Calculated properties

## orthorhombic RuTl<sub>2</sub>O<sub>4</sub> [Pnma], double counting: following, bands: r2scan, kelvin: 600, wavelength: 633
r2SCAN+DMFT at 600 K with no U on the anions results
remark: as a metal, which may be false
gap of the paramagnet in DMFT's optics: 0.0 eV
reflectance at 633 nm by DMFT: 19 %
absorption coefficient at 633 nm by DMFT: 8.8 per μm
weight of the conductivity under 0.5 eV by DMFT, as a share of the bands': 63 %
solar absorptance of a metal's flat surface by DMFT: 80 %
daylight transmittance of a metal's 10 nm film by DMFT: 76 %

## LiZnGaF6 [P4_2nm]
DFT-r2SCAN results
mean Bader basin volume (Li): 3.0 Å³
mean Bader basin volume (Zn): 8.5 Å³
mean Bader basin volume (Ga): 6.5 Å³
mean Bader basin volume (F): 13.1 Å³

## monoclinic PbCa<sub>2</sub>Cl<sub>6</sub> [C2/m]
DFT (LDA) results
volume: 24.9 Å³ per atom

## triclinic Ti<sub>3</sub>Zr<sub>4</sub>N<sub>7</sub> [P-1], neutral N vacancy (next to 6 Zr), 28-site supercell, all Δμ = 0 relative to the elemental phases
DFT-PBEsol results
formation energy: 3.43 eV

## Pd5HgAs [P4/mmm], Cu substituting for Pd (12-fold site), 1 in 20
DFT-HSE06 results
substitution energy: 0.31 eV

## triclinic AuNi<sub>2</sub> [P-1]
DFT-r2SCAN results
formation energy: 0.08 eV per atom

## Rb2LiIrBr6 [P-3m1]
PET-OMat-S (machine-learned potential) results
lowest optical phonon at the zone centre (negative if imaginary): 10.61 cm⁻¹

## tetragonal HgLi<sub>2</sub>SiSe<sub>4</sub> [I-4]
DFT-HSE06 results
volume: 24.4 Å³ per atom

## GaP, S migration by the vacancy mechanism, zinc-blende, on P's site, paired with a vacancy of P, charge +2
RPA+ on r2SCAN's orbitals results
remark: The guest and the vacancy have formal charges of one sign, so they may repel, and be kept together only by the definition; this method missed its lab check
migration barrier (in all three dimensions): 2.63 eV

## Bi3AlS6 [Cmc2_1]
r2SCAN+rVV10 and r2SCAN results
largest shear thickness coupling k2: 12.8 %
largest clamped film e31f: 2.04 C/m²
largest harvesting figure: 6.9 GPa

## tetragonal TlZn<sub>2</sub>Nb [P4/mmm]
PBEsol+DMFT results
largest lasting moment of a d shell in the paramagnet: 0.075 μB
largest instantaneous moment of a d shell: 1.757 μB
mass enhancement of the quasiparticles: 1.107

## orthorhombic Ni<sub>5</sub>SrSi<sub>2</sub> [Immm]
DFT-r2SCAN results
resistivity times mean free path along worst axis: 21.6 ×10⁻¹⁶ Ω m²

## CoNi2Ga [P4/mmm]
LDA (VWN) results
net magnetic moment: 0.46 μB per atom

## rhombohedral WSc<sub>3</sub>N<sub>5</sub> [R-3m]
DFT-r2SCAN results
density: 5.96 g/cm³
cohesive energy: 6.47 eV/atom

## BaLa2ZnO5 [I4/mcm]
DFT-HSE06 results
electronic permittivity: 4.16
refractive index: 2.04
birefringence: 0.023
reflectance below the gap: 0.117
electronic polarisability: 16.9 Å³ per formula unit

## hexagonal Ru<sub>3</sub>PuB<sub>2</sub> [P6/mmm]
DFT-r2SCAN results
states at Fermi level with spin-orbit coupling: 1.02 per eV per atom

## rhombohedral Ga<sub>4</sub>In<sub>3</sub>P<sub>4</sub>As<sub>3</sub> [R3m]
DFT-r2SCAN results
computed band gap: 0.51 eV

## hexagonal SnKAs [P6<sub>3</sub>mc], p-type carriers
r2SCAN+SOC results
remark: The undoped crystal's own electrons and holes change the coefficient by 10 μV/K or more up to 10¹⁸ per cm³ at 900 K, and the second set's often at heavier doping and lower temperature too. Those values hang on the gap, and on giving electrons and holes the same relaxation time. r2SCAN usually makes a gap too narrow. HSE06 gives these bands a gap of 0.87 eV
highest power factor over relaxation time (300 K): 5.9 ×10¹⁰ W/(m K² s)
highest power factor over relaxation time (600 K): 14 ×10¹⁰ W/(m K² s)
highest power factor over relaxation time (900 K): 22 ×10¹⁰ W/(m K² s)

## monoclinic Eu<sub>2</sub>F<sub>5</sub> [C2/c], 151Eu Mössbauer parameters
DFT-r2SCAN results
isomer shift against EuF3 (Eu): -6.9 mm/s

## trigonal MnCaTeO<sub>6</sub> [P312], at T = 600 K
r2SCAN+U results
median speed (heat carriers along the worst direction): 1.8 km/s
median lifetime (heat carriers along the worst direction): 6.0 ps

## monoclinic Sr<sub>4</sub>LaO<sub>10</sub>B<sub>3</sub> [Cm], p-type carriers
HSE06+SOC results
Seebeck coefficient at 600 K (doping 1e+18 per cm³): 762 μV/K
Seebeck coefficient at 600 K (doping 1e+19 per cm³): 564 μV/K
Seebeck coefficient at 600 K (doping 1e+20 per cm³): 366 μV/K
Seebeck coefficient at 600 K (doping 1e+21 per cm³): 171 μV/K

## orthorhombic V<sub>3</sub>BiO<sub>9</sub>(010) surface [C222<sub>1</sub>], outermost layer 2 O, subsurface 2 V, from the bulk band edges
DFT-HSE06 results
surface ionization energy: 9.79 eV

## triclinic FeNa<sub>4</sub>O<sub>4</sub> [P-1]
DFT-r2SCAN results
energy above hull: 0.0 meV/atom
cohesive energy: 3.89 eV/atom
density: 2.98 g/cm³

## Y2MnO4(AsO4) [I-4m2], at 300 K
r2SCAN+U results
frequency below which heat is carried in 100 nm grains (50%): 94 cm-1
frequency below which heat is carried in 100 nm grains (90%): 208 cm-1

## monoclinic C<sub>11</sub>H<sub>11</sub>N<sub>3</sub> [C2]
r2SCAN+rVV10 results
electron mass (at 4° from the normal to the ab plane): 2.3 m_e
electron mass (at 4° from a): 6.0 m_e
electron mass (along b): 13 m_e

## monoclinic GaAgSeS [Cc]
DFT-r2SCAN results
remark: signs depend on the cell's orientation
Pockels coefficient (r51): 3.56 pm/V
Pockels coefficient (r42): -3.41 pm/V
Pockels coefficient (r13): 3.33 pm/V
Pockels coefficient (r23): -3.26 pm/V
Pockels coefficient (r53): 0.72 pm/V
Pockels coefficient (r31): 0.54 pm/V

## orthorhombic ScGe [Cmcm]
DFT-r2SCAN results
elastic constant (C11): 163 GPa
elastic constant (C12): 55.5 GPa
elastic constant (C13): 70.4 GPa
elastic constant (C22): 156 GPa
elastic constant (C23): 59.4 GPa
elastic constant (C33): 166 GPa

## Mg3Pd4Bi [Im-3m]
r2SCAN, for the best-conducting or the mean polarisation results
remark: above a zero of ε1 at 7.15 eV that is too damped to count
energy of the lowest plasmon for the best-conducting or the mean polarisation: 11.64 eV

## orthorhombic Sr<sub>4</sub>Sb<sub>2</sub>S [Cmce]
r2SCAN+rVV10 results
bulk modulus: 35 GPa

## orthorhombic Ga<sub>2</sub>Au<sub>3</sub> [Pnma]
DFT-r2SCAN results
formation energy: -0.19 eV per atom

## triclinic Bi<sub>2</sub>S<sub>6</sub>O<sub>21</sub> [P-1], O vacancy, Wyckoff site 2i, x = 0.27, y = 0.72, z = 0.44
DD-RSH-CAM results
transition level above valence band (+2/0): 3.26 eV
transition level below conduction band (+2/0): 4.87 eV

## Nd2TeS2 [P-3m1], at 300 K
r2SCAN+rVV10 results
lattice thermal conductivity within one 100 nm grain (a): 2.7 W/(m K)
lattice thermal conductivity within one 100 nm grain (b): 2.7 W/(m K)
lattice thermal conductivity within one 100 nm grain (c): 3.1 W/(m K)